Within GAM, Ir2CuAl4 (#166) is found to have a conventional cell volume (hexagonal axes, Z = 3) of 311.6 Å³. Within r2SCAN+rVV10, KTaSe3 (Pm-3m) is found to have a unit cell volume (Z = 1) of 130.1 Å³. Within GGA-PBEsol, In3Ga4P6As (#8) is found to have a volume of the conventional unit cell of 633.4 Å³ and a number of atoms in the cell of 28. Within GGA-PBE, CaHCl (#194) is found to have a volume of the conventional unit cell of 105.6 Å³ and a number of atoms in the cell of 6. K2S (Fm-3m) was studied in r2SCAN+rVV10, where its unit-cell volume (Z = 4) equals 398.4 Å³. Within rVV10, Mn3O4 (I41/amd) is found to have a conventional cell volume of 317.5 Å³, a number of formula units Z of 4 and a volume per atom of 11.34 Å³. BiNiO3 (#146) was studied in HSE06 hybrid DFT, where its unit cell volume (hexagonal axes) equals 344.1 Å³, its number of atoms in the cell equals 30 and its volume per atom equals 11.47 Å³. SrGeNb2O8 (#12) was studied in r2SCAN meta-GGA, where its unit cell volume equals 360.3 Å³ and its number of atoms in the cell equals 24.